DFT results

| formula | symmetry | system | method | remark | result |
|---|---|---|---|---|---|
| NbPt₂SSe₅ | #156 | external pressure of 2 GPa | r2SCAN+D3(BJ) | - | density of electronic states g(E) within roughly 0.2 eV on either side of the Fermi level 0.297 states/eV per atom |
| Ag3NbS4 | P-43m | - | r²SCAN | signs depend on the cell's orientation | d14 (SHG) -3.26 pm/V |
| amorphous Ge-Ti-Nb-Hf-O (cation ratio Ge:Ti:Nb:Hf = 42:27:19:12) | - | - | r2SCAN+rVV10 | a learned potential made the glass; this method failed its lab check; its conductivities tend to be low | κ at 300 K in the Allen-Feldman model 0.740 W/mK; thermal diffusivity κ/(ρc) at 300 K 0.336 mm²/s |
| CsKH₂Cl₄ | #97 | - | HSE06 | - | calculated smallest direct gap 6.553 eV |
| NiGaCrO4 | Imma | - | r2SCAN+U | - | ratio of bulk modulus to shear modulus 2.40; longitudinal sound velocity 7.61 km/s; transverse sound velocity 3.94 km/s; mean sound velocity vm 4.41 km/s; characteristic Debye temperature Θ 607 K; minimum lattice thermal conductivity 1.8 W/mK |
| CuMg₂AlSe₄ | #121 | copper antisite on the magnesium site (Cu_Mg) | r2SCAN with HSE06 band edges | further charges may be stable | ZPL position for electron capture by a center of charge 0 1.56 eV; structural relaxation energy after a defect of charge 0 captures an electron 0.13 eV; luminescence band maximum for radiative capture of an electron by the defect with charge 0 1.43 eV; emission linewidth at 300 K for electron capture by the 0 charge state 0.19 eV |
| Ag₂LaAs₂ | #164 | - | HSE06 | - | lowest zone-center optical phonon frequency (negative if imaginary) 61.42 cm-1 |
| ZnSnP₂(101) [I-42d] on a ZnGeP₂(101) [I-42d] substrate | - | - | r2SCAN+rVV10 with dielectric-dependent hybrid r2SCAN band edges | not checked against measurements | valence band offset Ev(ZnSnP₂) − Ev(ZnGeP₂) 0.04 eV; conduction band offset Ec(ZnSnP₂) − Ec(ZnGeP₂) -0.05 eV |
| SnS₂ | #227 | native sulfur interstitial (Sᵢ) | r2SCAN with HSE06 band edges | further charges may be stable | ZPL position for electron capture by a center of charge +1 1.15 eV; structural relaxation energy after a defect of charge +1 captures an electron 0.46 eV; mean energy of the phonons coupled to electron capture by a center of charge +1 27 meV; Huang–Rhys factor S (lower bound, electron capture, q = +1) 17.4; classical NMP barrier (e⁻ capture, initial charge state +1) 0.25 eV; luminescence band maximum for radiative capture of an electron by the defect with charge +1 0.69 eV |
| Li₂ZnGeS₄ | #7 | p-type conduction | r2SCAN+SOC | - | maximum S²σ/τ at 300 K for abs(S) ≥ 100 μV/K 10 ×10¹⁰ W/(m K² s) |
| ordered Sr₀.₅Ca₀.₅Ag | #38 | - | r²SCAN | - | real part ε1 of the complex permittivity for 633 nm light -10; absorptive part ε2 of the complex permittivity for 633 nm light 9.8 |
| SnGe(PO₄)₂ | #12 | - | r²SCAN | has imaginary modes | most imaginary phonon frequency -85 cm-1; max. phonon frequency 1208 cm-1; maximum ωLO(Γ) 1202 cm-1 |